Simulation summary

* gamma-Ti3O5 (space group C2/c, no. 15): PBEsol+DMFT electronic specific heat coefficient 17.712 mJ/(mol K²)
* rhombohedral ordered Ga0.25Al1.75O3 (space group R-3, no. 148): r2SCAN meta-GGA heat capacity Cv at 50 K 2.0 J/(mol K), heat capacity Cv at 100 K 15.0 J/(mol K), heat capacity Cv at 200 K 53.5 J/(mol K), heat capacity Cv at 298 K 80.0 J/(mol K), heat capacity Cv at 600 K 110.5 J/(mol K), heat capacity Cv at 1000 K 119.0 J/(mol K)
* Co-B-Fe glass (14 at.% B and 11 at.% Fe, balance Co): r2SCAN meta-GGA (remark: a learned potential made the glass) vibrational entropy at 300 K 3.22 k_B per atom, zero point energy EZP 44.5 meV atom⁻¹
* hexagonal Sr3MnN3 (strontium manganese nitride) (space group P63/m, no. 176): r2SCAN meta-GGA heat capacity Cv at 50 K 38.5 J/(mol K), heat capacity Cv at 100 K 86.1 J/(mol K), heat capacity Cv at 200 K 131.6 J/(mol K), heat capacity Cv at 298 K 150.5 J/(mol K), heat capacity Cv at 600 K 167.3 J/(mol K), heat capacity Cv at 1000 K 172.2 J/(mol K)
* monoclinic intermetallic Sc8IrPd2 (space group C2/m, no. 12): r2SCAN meta-GGA energy above the convex hull 18 meV atom⁻¹, cohesion energy 4.92 eV/atom, electronic density of states at the Fermi level N(EF) 0.80 per eV per atom, γ_band 20.8 mJ/(mol K²), density 5.57 g/cm^3, ΔEf with SOC -0.597 eV/atom
* FeMoSe4 (space group P2/c): PBEsol+DMFT electronic specific heat coefficient 8.148 mJ/(mol K²)
* tetragonal intermetallic IrPt4Ni3 (space group I4/mmm, no. 139): PBEsol+DMFT electronic specific heat coefficient 45.344 mJ/(mol K²)
* cubic Ni2AlO4 (nickel aluminum oxide) (space group Fd-3m, no. 227): r2SCAN+U energy above the convex hull 51 meV atom⁻¹, electronic density of states at the Fermi level N(EF) 0.42 per eV per atom, γ_band 6.93 mJ/(mol K²), density 5.16 g/cm^3
* orthorhombic MgGa2SnN4 (magnesium gallium tin nitride) (space group Pmn21, no. 31): r2SCAN, harmonic r2SCAN first phonon gap ω_top/ω_bottom (no gap = 1) 1.07, r2SCAN zero-point vibrational energy 75.3 meV atom⁻¹, harmonic vibrational entropy at 298 K from r2SCAN 133.6 J/(mol K)
* Ti6TaCo5 (space group Immm): r2SCAN meta-GGA energy above the convex hull 86 meV atom⁻¹, cohesion energy 5.23 eV/atom, electronic density of states at the Fermi level N(EF) 0.56 per eV per atom, γ_band 16.0 mJ/(mol K²), density 7.57 g/cm^3, ΔEf with SOC -0.256 eV/atom
* rhombohedral intermetallic Gd2Rh3Al (space group R-3m, no. 166): PBEsol+DMFT electronic specific heat coefficient 5.886 mJ/(mol K²)
* AlB2-type YB2: r2SCAN meta-GGA vibrational contribution to the entropy at 50 K 1.2 J/(mol K), vibrational contribution to the entropy at 100 K 8.4 J/(mol K), vibrational contribution to the entropy at 200 K 27.6 J/(mol K), vibrational contribution to the entropy at 298 K 46.2 J/(mol K), vibrational contribution to the entropy at 600 K 89.7 J/(mol K), vibrational contribution to the entropy at 1000 K 126.0 J/(mol K)
* tetragonal YFe2SiP (space group I4mm, no. 107): PBEsol+DMFT electronic specific heat coefficient 7.400 mJ/(mol K²)
* HfCoAl3 (space group Pnma): r2SCAN meta-GGA energy above the convex hull 105 meV atom⁻¹, cohesion energy 4.79 eV/atom, electronic density of states at the Fermi level N(EF) 0.55 per eV per atom, γ_band 6.55 mJ/(mol K²), density 6.79 g/cm^3, ΔEf with SOC -0.417 eV/atom
* Ti5Sn3N (space group P63/mcm): r2SCAN meta-GGA energy above the convex hull 23 meV atom⁻¹, cohesion energy 4.96 eV/atom, electronic density of states at the Fermi level N(EF) 0.70 per eV per atom, γ_band 14.76 mJ/(mol K²), density 6.72 g/cm^3, ΔEf with SOC -0.739 eV/atom
* tetragonal intermetallic NiRhZn2 (space group P4/mmm, no. 123): r2SCAN meta-GGA energy above the convex hull 0.0 meV atom⁻¹, cohesion energy 3.63 eV/atom, electronic density of states at the Fermi level N(EF) 0.30 per eV per atom, γ_band 2.84 mJ/(mol K²), density 9.70 g/cm^3
* tetragonal Hf4IrAs (hafnium iridium arsenide) (space group P4/mcc, no. 124): r2SCAN meta-GGA energy above the convex hull 72 meV atom⁻¹, cohesion energy 6.69 eV/atom, electronic density of states at the Fermi level N(EF) 0.75 per eV per atom, γ_band 10.68 mJ/(mol K²), density 13.94 g/cm^3, ΔEf with SOC -0.795 eV/atom
* tetragonal intermetallic FePd9Au2 (space group P4/mmm, no. 123): r2SCAN meta-GGA energy above the convex hull 9 meV atom⁻¹, cohesion energy 4.14 eV/atom, electronic density of states at the Fermi level N(EF) 0.89 per eV per atom, γ_band 25.3 mJ/(mol K²), density 12.85 g/cm^3, ΔEf with SOC -0.106 eV/atom
* rhombohedral intermetallic RuZr (space group R-3m, no. 166): DFT (PBEsol) average linear thermal expansion coefficient at room temperature 6.378 ppm/°C, overall Grueneisen parameter (T = 300 K) 1.636, molar heat capacity at constant pressure and 300 K 47.90 J/(mol K), entropy at 298.15 K 63.22 J/(mol K)
* TiIrGe (space group Pnma): a learned potential, quasi-harmonic to first order, at constant pressure, without any electrons' part, on a structure that the potential relaxed and DFT didn't constant-pressure heat capacity at room temperature from a machine-learning potential 70.5 J/(mol K)
* trigonal intermetallic Rh7Pt2 (space group P-31m, no. 162): r2SCAN meta-GGA energy above the convex hull 8 meV atom⁻¹, cohesion energy 5.51 eV/atom, electronic density of states at the Fermi level N(EF) 1.50 per eV per atom, γ_band 31.86 mJ/(mol K²), density 14.56 g/cm^3, ΔEf with SOC -0.014 eV/atom
* triclinic ordered Sr1.5Ca1.5Ru2O7 (space group P1, no. 1): r2SCAN meta-GGA energy above the convex hull 20 meV atom⁻¹, cohesion energy 5.43 eV/atom, electronic density of states at the Fermi level N(EF) 0.19 per eV per atom, γ_band 5.5 mJ/(mol K²), density 5.55 g/cm^3
* tetragonal BaFeC (barium iron carbide) (space group P4/nmm, no. 129): r2SCAN+rVV10 energy above the convex hull 177 meV atom⁻¹, cohesion energy 4.86 eV/atom, electronic density of states at the Fermi level N(EF) 0.62 per eV per atom, γ_band 4.41 mJ/(mol K²), density 5.58 g/cm^3
* HfFeRhAl (space group F-43m), (110) surface, 8.6 Å film: PBEsol+DMFT electronic specific heat coefficient 10.928 mJ/(mol K²)